{"compound": "BiZn2SbO6", "space_group": "R3", "method": "HSE06 hybrid DFT", "calculated VBM–CBM gap [eV]": 3.55}
{"compound": "CuAsS", "space_group": "P-3m1", "system": "-1.6% biaxial strain in the (10-10) plane", "method": "GGA-PBEsol", "calculated VBM–CBM gap [eV]": 0.00}
{"compound": "AcNp2F11", "space_group": "Ibam", "method": "r2SCAN+U", "calculated VBM–CBM gap [eV]": 2.70}
{"compound": "TlBi4In6SbS18", "space_group": "Pm", "method": "HSE06+D3", "calculated VBM–CBM gap [eV]": 1.48}